DFT results

According to r²SCAN, the (110) surface of ScTi3N4 (Cmmm) (ending in half a plane of ScTi over 2 N) has a surface energy γ of 3.0 J m⁻².
According to r²SCAN, Bi2K3O9Pa (P-3m1) has an E above hull of 24 meV per atom, a cohesive energy (E_coh) of 4.58 eV per atom, a volumetric mass density of 6.65 g/cm³ and a formation energy per atom including spin-orbit coupling of -1.921 eV per atom.
At the r2SCAN+rVV10 level, AgHgPaBr6 (P-31c) shows a Vzz(Ag) of 1.00 ×10²¹ V/m², an Ag quadrupolar asymmetry parameter ηQ of 0.00, a Vzz(Pa) of -8.64 ×10²¹ V/m², a Pa quadrupolar asymmetry parameter ηQ of 0.00, a Vzz(Br) of -10.7 ×10²¹ V/m² and a Br quadrupolar asymmetry parameter ηQ of 0.28.
At the r²SCAN level, Ce5ThN6 (C2/m) shows a magnetization M of 0.3 μB/atom.
At the r²SCAN level, Au8Sn3Bi3 (C2/m) shows a theoretical bandgap energy of 0.0 eV.
According to r²SCAN, OPbTi3 (Pm-3m) (at the lattice parameters of Ti3SnO) has a magnetization M of 0.8 μB/atom.
At the r²SCAN level, Sb4Sr5V (R3) shows a volumetric mass density of 4.85 g/cm³, a formation energy ΔEcp relative to the most competing phases of 46 meV per atom and a cohesive energy (E_coh) of 3.47 eV per atom.
According to r2SCAN+rVV10, AuSn(10-11) on cubic GeTe(100) has a shortest distance across the interface of 2.56 Å.
According to r2SCAN+rVV10, LaSe3Sr2 (C2/m) has a ratio of absorption cross-section to particle volume for a small sphere suspended in water at wavelengths of 400 to 700 nm of 4.2 μm²/μm³ and a ratio of absorption cross-section to particle volume for a small sphere suspended in water at wavelengths of 700 to 1350 nm of 26 μm²/μm³.
At the HSE level, the complex formed by Sr at the La position and Zr at the La position in hexagonal La2O3 (P-3m1) (remark: the host may rearrange around Sr_La–Zr_La(+1)) shows an Eb (positive means attraction) for (Sr_La–Zr_La)• formed from Sr_La× + Zr_La• of 0.49 eV.
At the r²SCAN level, Hf2Ni2Sn (P4/mbm) shows a bulk modulus of 155 GPa.
According to r2SCAN+D3(BJ), a 2D sheet of BiSbTe3 (Pmn2_1) (layer count 2) has a surface IP of 5.0 eV.